* V3Al2C (space group P4_132, no. 213): r2SCAN cell parameter a 6.639 angstrom
* HgCdBe3Se5 (space group P2_1, no. 4): r2SCAN+rVV10 computed VBM–CBM gap 2.19 eV
* ordered PbS0.25Te0.75 (space group C2/m, no. 12): r2SCAN computed VBM–CBM gap 1.00 eV
* YTe3 (yttrium tritelluride) (space group Cmcm, no. 63): r2SCAN+rVV10 center-to-center distance between adjacent layers in the bulk 12.87 angstrom, d_min (interlayer, atom to atom) 4.31 angstrom